{"formula": "Ca2PtIrO6", "sg": "C2/m", "xc": "r²SCAN", "conventional cell volume (20 atoms) [Å³]": 227.4}
{"formula": "tungsten trioxide (WO3)", "sg": "P-421m", "xc": "GGA-PBEsol", "conventional cell volume [Å³]": 220.1, "number of atoms in the cell": 16, "volume per atom [Å³]": 13.76}